Calculations on MnEuKH6 [#216] with DFT (r2SCAN) yield an energy above hull of 31 meV/atom, a cohesive energy of 2.59 eV/atom and a density of 3.87 g/cm³.
Calculations on Cu7La8O19 [#15] with r²SCAN+U yield an energy above hull of 27 meV/atom and a density of 6.95 g/cm³.
Calculations on Mg10Si3O14F4 [Pnnm] with DFT (r2SCAN) yield an energy above hull of 36 meV/atom, a cohesive energy of 5.59 eV/atom and a density of 3.44 g/cm³.
With r²SCAN+rVV10, we obtain for CaB5O8(OH)·H2O [#14] an energy above hull of 8 meV/atom, a cohesive energy of 6.04 eV/atom and a density of 2.39 g/cm³.
With DFT (r2SCAN), we obtain for HgCr2Se3S [Imm2] an energy above hull of 9 meV/atom, a cohesive energy of 3.30 eV/atom, a density of 6.23 g/cm³ and a formation energy with spin-orbit coupling of -0.737 eV/atom.
Calculations on FeZnAg2F7 weberite with r²SCAN+U yield an energy above hull of 9 meV/atom and a density of 5.31 g/cm³.
With DFT (r2SCAN), we obtain for Mo4Na3K5O16 [#1] an energy above hull of 6 meV/atom, a cohesive energy of 4.95 eV/atom and a density of 3.25 g/cm³.
Calculations on Mo2VFrO8 [#164] with r²SCAN+U yield an energy above hull of 0.0 meV/atom, a density of 4.19 g/cm³ and a formation energy with spin-orbit coupling of -2.170 eV/atom.